First-principles data

Q: What does PBEsol give for tantalum vanadium carbide (TaV5C4) (P4/m)?
A: The conventional cell volume (10 atoms) is 95.98 Å³ and the volume per atom is 9.598 Å³.

Q: What does PET-MAD-S 1.6 (machine-learned potential) give for calcium silver germanide (CaAg2Ge2) (I4/mmm)?
A: The conventional cell volume (Z = 2) is 203.9 Å³.

Task: estimate the HSEsol result for TaMo intermetallic (C2/m).
Answer: conventional cell volume (Z = 6) 195.5 Å³

Task: estimate the PBEsol result for Ag2CdSnTe4 (Fmm2).
Answer: conventional cell volume (Z = 4) 1051 Å³ and volume per atom 32.84 Å³

Task: estimate the PET-OMAD-S (machine-learned potential) result for Ag3Sn intermetallic (Pm-3m).
Answer: conventional cell volume 72.67 Å³, number of formula units Z 1 and volume per atom 18.17 Å³

Task: estimate the PBEsol result for chromium nickel fluoride (CrNiF6) (R-3).
Answer: conventional cell volume (hexagonal axes, 24 atoms) 272.5 Å³ and volume per atom 11.36 Å³

Q: What does optPBE-vdW give for Ge2Nb2O7 (C2/m)?
A: The conventional cell volume is 296.4 Å³ and the number of atoms in the cell is 22.

Q: What does rev-vdW-DF2 give for Al2PCl (P3m1)?
A: The conventional cell volume (16 atoms) is 448.3 Å³ and the volume per atom is 28.02 Å³.

Q: What does PBE give for indium aluminum antimonide (InAl3Sb4) (Amm2)?
A: The conventional cell volume is 508.7 Å³ and the number of formula units Z is 2.

Q: What does PBE+U give for iron niobium oxide (Fe2Nb2O7) (Ima2)?
A: The conventional cell volume is 611.2 Å³ and the number of atoms in the cell is 44.

Q: What does PBE+D3(BJ) give for gallium niobium selenide (GaNbSe4) (P2/m)?
A: The conventional cell volume is 132.7 Å³ and the number of formula units Z is 1.

Q: What does HSE06 give for ordered V5In0.5Ga0.5 (C2/m)?
A: The conventional cell volume is 331.4 Å³ and the number of atoms in the cell is 24.

Task: estimate the PET-OMat-S (machine-learned potential) result for nickel iridium germanide (NiIrGe) (P4/nmm).
Answer: conventional cell volume 81.13 Å³ and number of atoms in the cell 6

Task: estimate the MACE-MPA-0 (machine-learned potential) result for lead mercury zinc oxide (Pb2HgZn3O6) (P3m1).
Answer: conventional cell volume 195.0 Å³ and number of formula units Z 1

Q: What does PBEsol give for Tl2Ga2AlN5 (R3m)?
A: The conventional cell volume (hexagonal axes, 30 atoms) is 401.0 Å³ and the volume per atom is 13.37 Å³.

Task: estimate the r2SCAN result for SrIn4 intermetallic (C2/m).
Answer: conventional cell volume 291.8 Å³ and number of atoms in the cell 10